amorphous Ta-N (34 at.% N, balance Ta) by r²SCAN (remark: a learned potential made the glass; some cells are partly ordered; this method failed its lab check) => total thermal conductivity (300 K) 3.53 W m⁻¹ K⁻¹, electronic thermal conductivity κ<sub>e</sub> at T = 300 K 3.03 W m⁻¹ K⁻¹, κ<sub>ph</sub> at 300 K 0.51 W m⁻¹ K⁻¹